Simulation summary

Compound & Space group & Theory & Remark & Result \\
\hline
magnetite (Fe3O4) & Fd-3m & r2SCAN meta-GGA & - & unit cell volume (Z = 8) 582.1 Å³ \\
Al4 Co4 Nb1 Ti2 W1 & Cm, No. 8 & SevenNet-l3i5 (machine-learned potential) & - & volume of the unit cell (Z = 2) 330.3 Å³; volume per atom 13.76 Å³ \\
Sn$_3$HfSe$_8$ & Pm$\bar{3}$m, #221 & PET-OMAD-S (machine-learned potential) & - & volume of the conventional unit cell 299.3 Å³; number of formula units Z 1; volume per atom 24.94 Å³ \\
InNiRuZr & F$\bar{4}$3m, #216 & DFT (PBEsol) & - & cell volume 255.0 Å³; number of atoms in the cell 16; volume per atom 15.94 Å³ \\
Ca$_2$MgFeC$_4$O$_{12}$ & P$\bar{1}$, #2 & r²SCAN+U & - & conventional cell volume 216.2 Å³; number of atoms in the cell 20 \\
Nb$_3$ZrN$_4$ & P$\bar{6}$m2, #187 & r2SCAN meta-GGA & - & unit cell volume (Z = 1) 89.60 Å³; volume per atom 11.20 Å³ \\
Hg$_3$CdTe$_4$ & I$\bar{4}$2m, #121 & DFT (PBEsol) & - & unit cell volume 552.1 Å³; number of formula units Z 2 \\
SnZn$_4$Cu$_7$ & P$\bar{1}$, #2 & r2SCAN meta-GGA & - & unit cell volume 156.2 Å³; number of atoms in the cell 12; volume per atom 13.02 Å³ \\
Ni5Cu & Cmmm & r2SCAN meta-GGA & - & unit cell volume 127.7 Å³; number of formula units Z 2 \\
SiO$_2$ & Cmcm, #63 & r2SCAN meta-GGA & - & unit cell volume 636.1 Å³; number of atoms in the cell 36 \\
AlW & P$\bar{6}$m2, #187 & EAM (force field) & doubtful: it relaxed to a cell whose proportions differ from the given one's by over 8% & cell volume V 34.82 Å³; number of atoms in the cell 2 \\
PtLi$_2$NaH$_3$ & P4/mmm, #123 & DFT (PBEsol) & - & unit cell volume (Z = 1) 75.67 Å³ \\
AlIn$_3$As$_4$ & Amm2, #38 & r2SCAN meta-GGA & - & cell volume 431.5 Å³; number of atoms in the cell 16 \\
Cu$_5$Ge & Cmmm, #65 & r2SCAN meta-GGA & - & cell volume 144.4 Å³; number of atoms in the cell 12; volume per atom 12.03 Å³ \\
GaInS$_2$ & Cm, #8 & r²SCAN+rVV10 & - & cell volume V 177.5 Å³; number of formula units Z 2 \\
Zn$_3$MgSe$_2$Te$_2$ & Cmm2, #35 & PBEsol+D3 & - & unit cell volume 417.5 Å³; number of formula units Z 2; volume per atom 26.09 Å³ \\
RuBe$_2$ & P6$_3$/mmc, #194 & PET-OMAD-S (machine-learned potential) & - & cell volume V (Z = 4) 112.3 Å³ \\
ScAgSe2 & P212121 & DFT (PBEsol) & - & cell volume (16 atoms) 341.5 Å³ \\
AuLi$_2$KO$_2$ & P1, #1 & MACE-MPA-0 (machine-learned potential) & - & unit cell volume (Z = 2) 192.3 Å³ \\
Ag2MgSnSe2Te2 & C2 & PET-OMat-S (machine-learned potential) & - & volume of the conventional unit cell (Z = 2) 499.0 Å³ \\
Pb$_4$MgSe$_2$S$_3$ & Imm2, #44 & PET-MAD-S 1.6 (machine-learned potential) & - & volume of the unit cell 524.0 Å³; number of atoms in the cell 20 \\
Ir$_6$ZrMgSi$_4$ & P6/mmm, #191 & PET-OMat-S (machine-learned potential) & - & cell volume V 191.5 Å³; number of formula units Z 1; volume per atom 15.96 Å³ \\
AlRu$_2$Mo & Fm$\bar{3}$m, #225 & r2SCAN meta-GGA & - & volume of the unit cell 225.9 Å³; number of formula units Z 4 \\
Zr$_9$In$_6$N$_{13}$ & P$\bar{3}$m1, #164 & DFT (PBEsol) & - & unit-cell volume (28 atoms) 419.7 Å³ \\
CsNiFeF6 & Imma & r²SCAN+U & - & conventional cell volume 558.4 Å³; number of formula units Z 4; volume per atom 15.51 Å³ \\
InS & P6$_3$/mmc, #194 & PBE+D3(BJ) & - & unit cell volume 209.0 Å³; number of formula units Z 4 \\
InBiBa$_2$S$_5$ & Cmc2$_1$, #36 & RPBE & - & unit cell volume (36 atoms) 1062 Å³ \\
Zn$_4$Cu$_2$La & I4/mmm, #139 & MACE-MPA-0 (machine-learned potential) & - & cell volume V 233.7 Å³; number of formula units Z 2 \\
CoLa$_2$ & P$\bar{1}$, #2 & r2SCAN meta-GGA & - & unit cell volume 174.1 Å³; number of formula units Z 2 \\
TiMn$_2$AgLiSe$_6$ & P312, #149 & DFT (PBEsol) & - & unit cell volume 213.8 Å³; number of formula units Z 1 \\
Zr$_3$C$_2$ & P6$_3$/mmc, #194 & r2SCAN meta-GGA & - & cell volume V (10 atoms) 158.8 Å³; volume per atom 15.88 Å³ \\
SnCrAuTe$_5$ & Cm, #8 & r²SCAN+rVV10 & - & volume of the unit cell 2769 Å³; number of atoms in the cell 96; volume per atom 28.84 Å³ \\